Compound, Symmetry, System, Method, Result
B2CaO8Si2, Pnma, Cu interstitial, "r²SCAN, against HSE06's band edges", donor level below the CBM 2.25 eV; depth of the defect's deepest level from the nearer band edge 2.25 eV; acceptor ionization energy 5.43 eV
Bi12O20Sn, I23, Cl interstitial, "r²SCAN, against HSE06's band edges", donor level below the CBM 2.44 eV; acceptor ionization energy 1.07 eV; depth of the defect's deepest level from the nearer band edge 1.07 eV
Al2CaO4, P21/m, Ag interstitial, "r²SCAN, against HSE06's band edges", donor level below the CBM 1.50 eV; acceptor ionization energy 5.82 eV; depth of the defect's deepest level from the nearer band edge 1.50 eV
BiLa3O7, Cmcm, Cl interstitial, "r²SCAN, against HSE06's band edges", donor level below the CBM 1.67 eV; depth of the defect's deepest level from the nearer band edge 1.05 eV; acceptor ionization energy 1.05 eV